{"compound": "Y₆Al₂C (yttrium aluminum carbide)", "space_group": "Fm3̄m", "method": "r2SCAN meta-GGA", "number of interstitial electrons per formula unit": 0.65}
{"compound": "La-Mg-Cu compound LaMg₈Cu₄", "space_group": "I4/mmm", "method": "r2SCAN meta-GGA", "number of interstitial electrons per formula unit": 0.53}
{"compound": "K2Au", "space_group": "I4/mcm", "method": "r2SCAN meta-GGA", "number of interstitial electrons per formula unit": 0.08}
{"compound": "Sc-Ni-Pd compound Sc₁₂Ni₆Pd", "space_group": "Im3̄", "method": "r2SCAN meta-GGA", "number of interstitial electrons per formula unit": 0.91}
{"compound": "Y₂OBr₃", "space_group": "C2/m", "method": "r2SCAN+rVV10", "number of interstitial electrons per formula unit": 0.16}
{"compound": "Ba5H4S2", "space_group": "R-3m", "method": "r2SCAN+rVV10", "number of interstitial electrons per formula unit": 0.22}
{"compound": "La-Sc-Ga compound La₅Sc₄Ga₄", "space_group": "I4/m", "method": "r2SCAN meta-GGA", "number of interstitial electrons per formula unit": 0.24}
{"compound": "La4MgCo", "space_group": "F-43m", "method": "r2SCAN meta-GGA", "number of interstitial electrons per formula unit": 0.14}